DFT-HSE06 gives V_F in Ba3NF3 in P2_1/m (at (0.65, 0.25, 0.61) on a 2e lattice site) (remark: further charges may be stable) a trap level E_t − E_v (+1/0) of 1.32 eV and a trap depth E_c − E_t (+1/0) of 0.96 eV.
DFT-HSE06 predicts that VZn2Tl3F9 in P-3m1 has a maximum magnitude of the atomic-sphere moment μ(V) of 2.30 μ_B.
DFT-r2SCAN gives GaPtScGe in C2/m an average interband dielectric loss factor ε″ over the 800–2500 nm band of 27.
DFT-r2SCAN gives ordered Cs0.25K0.5Li0.25H in Cmcm a 5p-projected electron count per Cs site in the occupied bands of 6.0, a mean energy of the filled cesium 5p states measured from the valence band edge of -8.03 eV, a 3p-projected electron count per K site in the occupied bands of 6.0, a mean energy of the filled potassium 3p states measured from the valence band edge of -12.77 eV, a 1s-projected electron count per H site in the occupied bands of 1.6 and a mean energy of the filled hydrogen 1s states measured from the valence band edge of -0.53 eV.
r2SCAN with HSE06 band edges predicts that As_S in RhBiS in P2_13 (Δμ at the growth limit of lowest defect ΔH_f) has an E_form at the VBM (q = 0) of 1.23 eV and an E_form at the VBM (q = -1) of 1.24 eV.
DFT-r2SCAN predicts that PtCaO2 in C2/m has a magnetic moment of 0.0 μ_B/atom.
DFT-r2SCAN predicts that infinite-layer SrCuO2 in P4/mmm (+0.75% uniaxial strain along [001]) has a cell volume per atom of 13 Å3/atom.
TPSS gives Nb4MoCN4 in P3m1 a density of states N(E) averaged over approximately E_F ± 0.2 eV of 0.235 states/eV per atom.
r2SCAN+rVV10 predicts that SnSc4Se3 in P4/nmm has a theoretical E_gap of 0.0 eV.
DFT-r2SCAN predicts that In4Mg5 in I4/mmm has a C11 of 66.7 GPa, a C12 of 37.1 GPa, a C13 of 31.3 GPa, a C33 of 79.8 GPa, a C44 of 14.0 GPa and a C66 of 10.3 GPa.
HSE06+D3 gives C4H6O2 in Fdd2 (pressure: 4 GPa) a lattice parameter a of 6.830 angstrom, a b of 27.43 angstrom, a lattice constant c of 3.942 angstrom, a ρ of 1.549 g/cm3, a mean nearest-neighbor separation of 1.079 angstrom and a min. H–1NN distance of 1.004 angstrom.
DFT-r2SCAN gives the (110) face of AuK3Ge4 in Pmmn a γ_surf of 0.3 J/m2.
r2SCAN+rVV10 gives P6/mmm YSi2(11-20) on Pm-3m Ni3Ge(100), fit 2 an interface separation energy of 4.11 J/m2, a minimum interfacial distance of 2.17 angstrom and a Φ(YSi2) − Φ(Ni3Ge) of -1.29 eV.
MACE-MPA-0 (machine-learned potential) predicts that Zn2Rh3Cr in P4/mmm has a formation energy of -0.3 eV per atom.
r2SCAN shifted to the HSE06 gap predicts that K2B2S7 in C2/c has a long-wavelength index of refraction of 2.04, an ε_∞ of 4.17, an optical constant n at 589 nm of 2.11, a birefringence Δn at long wavelengths of 0.296, a birefringence Δn at 589 nm of 0.341 and an Abbe coefficient of 22.
RPA@r2SCAN gives Ti3Te in Pm-3m a formation energy of -0.3 eV per atom.
DFT-r2SCAN gives InPd4Ni in Cmmm a magnetic moment of 0.2 μ_B/atom.
r2SCAN+rVV10 gives InAuTe2 in I-42m a per-axis rms displacement of Au atoms from equilibrium at 298 K of 0.163 angstrom, a per-axis rms displacement of In atoms from equilibrium at 298 K of 0.160 angstrom and a per-axis rms displacement of Te atoms from equilibrium at 298 K of 0.150 angstrom.
r2SCAN with HSE06 band edges predicts that K_Ba in CaBa2F6 in Immm (remark: further charges may be stable) has a zero-phonon energy for electron capture at a centre of charge 0 of 7.11 eV, a lattice reorganization energy λ (e⁻ capture, initial q = 0) of 2.71 eV, an average phonon energy for electron capture in charge state 0 of 56 meV, a S (Huang–Rhys, lower bound) for e⁻ capture at q = 0 of 48.4, a classical barrier for electron capture by multiphonon emission at a center of charge 0 of 1.79 eV and an emission maximum assuming radiative electron capture by a center of charge 0 of 4.40 eV.
r2SCAN+rVV10 gives Bi3Ni4La4Sb5 in P-4m2 a theoretical band gap with SOC of 0.00 eV.
r2SCAN+rVV10 gives AlCo4Fe in P3m1 a magnetic moment of 1.6 μ_B/atom.
DFT-r2SCAN predicts that the (001) face of Ba3TeO6 in P2_1/c has a γ_surf of 0.8 J/m2.
r2SCAN with HSE06 band edges predicts that Ga_i in Ga2GeO5 in Cmcm (remark: further charges may be stable) has a trap level E_t − E_v (+3/+1) of 4.02 eV and a trap depth E_c − E_t (+3/+1) of 0.52 eV.
DFT-HSE06 gives ordered RbI0.25Cl0.75 in I4/mmm a theoretical E_gap of 5.5 eV.
DFT-r2SCAN gives Ir9FeTa2 in P4/mmm a modulus of the Fe atomic spin moment with SO coupling of 3.35 μ_B.
r2SCAN+U gives Ba4Ag2Mn2O17As4 in P1 a cell volume per atom of 15 Å3/atom.
DFT-r2SCAN predicts that Al4AuRuY2 in Amm2 has a 4d-projected electron count per Y site in the occupied bands of 2.1, an Y 4d-band center vs. E_F (occupied states) of -2.27 eV, a 4d-projected electron count per Ru site in the occupied bands of 7.6, a Ru 4d-band center vs. E_F (occupied states) of -2.07 eV, a 5d-projected electron count per Au site in the occupied bands of 9.5 and an Au 5d-band center vs. E_F (occupied states) of -5.96 eV.
HSE06+D3 predicts that ZnMg2I6 in C2/m (at the lattice parameters of Mg2CdI6) has a theoretical minimum direct energy gap of 3.555 eV.
HSE06+SOC predicts that CuCaSb in P6_3/mmc has an intrinsic thermopower at room temperature with a scattering rate proportional to the density of states of 184 uV/K, an intrinsic thermopower at 600 K with a scattering rate proportional to the density of states of 106 uV/K and an intrinsic thermopower at 900 K with a scattering rate proportional to the density of states of 78 uV/K.
r2SCAN+rVV10 gives Eu3HgO in Pm-3m a saturation magnetization of 2.14 T and a degree of spin polarisation at the Fermi energy of 57 %.
DFT-r2SCAN gives Sc2SbS in R3m a density of states N(E) averaged over approximately E_F ± 0.2 eV of 0.641 states/eV per atom, a ⟨v_F⟩ of 2.904 10⁵ m/s, an intraband plasma frequency ω_p (isotropic average) of 2.860 eV, a basal-plane Drude plasma energy ħω_p of 3.228 eV, an unscreened plasma frequency along c of 1.922 eV and a mean ρ_0 × λ over crystal directions of 19.42 10⁻¹⁶ Ω m².
HSE06+SOC gives the junction between HgxMg1−xSe (x = 0.6875) and CdSe1−xTex (x = 0.25) on GaSb(110) a conduction-band offset (CdSe0.75Te0.25 minus Hg0.6875Mg0.3125Se) of 0.604 eV, a valence-band offset (Hg0.6875Mg0.3125Se minus CdSe0.75Te0.25) of -0.150 eV, a theoretical energy gap of Hg0.6875Mg0.3125Se of 0.703 eV and a theoretical energy gap of CdSe0.75Te0.25 of 1.158 eV.